Crystal	Space group	Functional	Result
GeO9V3	P4/ncc	HSE06, on the structure from r2SCAN+U	electronic permittivity 3.59
cadmium hexacyanoosmate(II)	P-31m	hybrid DFT (HSE06)	electronic permittivity 3.60; refractive index 1.90; birefringence 0.132; reflectance below the gap 0.096; electronic polarisability 25.7 Å³ per formula unit
Li2CoCl4	P2/m	r2SCAN+U and HSE06	electronic permittivity 3.01; ionic permittivity 5.39; refractive index 1.73; birefringence 0.081; reflectance below the gap 0.072; electronic polarisability 12.8 Å³ per formula unit
CuCdCl4·4H2O	P-1	hybrid DFT (HSE06)	electronic permittivity 2.93; refractive index 1.71; birefringence 0.149; reflectance below the gap 0.069; electronic polarisability 20.6 Å³ per formula unit
MgO5Si2	P2/c	DFT (r2SCAN)	electronic permittivity 2.22; lowest optical vibration at Γ 33 cm⁻¹; highest vibration at Γ, with the longitudinal shift 1279 cm⁻¹
HgZnO2	R-3m	hybrid DFT (HSE06)	electronic permittivity 5.40; refractive index 2.32; birefringence 0.341; reflectance below the gap 0.159; electronic polarisability 7.64 Å³ per formula unit
monoclinic MoO6Y2	-	DFT (r2SCAN)	electronic permittivity 4.37; lowest optical vibration at Γ 93 cm⁻¹; highest vibration at Γ, with the longitudinal shift 880 cm⁻¹